Calculated properties

crystal & space group & method & small-sphere absorption in water over the 400–700 nm range [μm²/μm³] & small-sphere absorption in water over the 700–1350 nm range [μm²/μm³] \\
\hline
MgZrPd & P-62m & r²SCAN & 20 & 4.4 \\
Ca$_{2}$Ag$_{3}$Au$_{2}$ & C2/m, no. 12 & r²SCAN & 34 & 5.3 \\
BaZrZn$_{4}$ & P6/mmm, no. 191 & r²SCAN & 20 & 6.1 \\
Zr$_{5}$Ta & Cm, no. 8 & r²SCAN & 14 & 4.5 \\
Sc$_{3}$Te$_{4}$ & Pbam, no. 55 & r2SCAN+rVV10 & 11 & 4.3 \\
Pt$_{4}$Sb$_{3}$As & P-6m2, no. 187 & r²SCAN & 20 & 3.2 \\
K$_{4}$NaU$_{3}$O$_{12}$ & Im-3m, no. 229 & r²SCAN & 2.3 & 1.4 \\
Ca$_{2}$Mo$_{2}$Si$_{2}$C & C2/m, no. 12 & r²SCAN & 14 & 5.4 \\